Computed values

r2SCAN meta-GGA run on Sr3AlTi2O9 (P-3m1) finished: bulk modulus B0 = 180 GPa
r2SCAN meta-GGA run on ScPdGa (P-62m) finished: bulk modulus B0 = 117 GPa
r2SCAN meta-GGA run on WSn (P2_13) finished: bulk modulus B0 = 178 GPa
r2SCAN meta-GGA run on SrYMgZr2N5 (P3m1) finished: bulk modulus B0 = 162 GPa
r2SCAN meta-GGA run on Mg4AuCu2Ga (R-3m) finished: bulk modulus B0 = 75 GPa
r2SCAN meta-GGA run on Sr2Pd4GaSn3 (P-4m2) finished: bulk modulus B0 = 82 GPa
DFT (PBEsol) run on TiIr4Al3 (I4/mmm) finished: bulk modulus B0 = 247 GPa
r2SCAN+rVV10 run on KPrSnTeSe2 (P3m1) finished: bulk modulus B0 = 36 GPa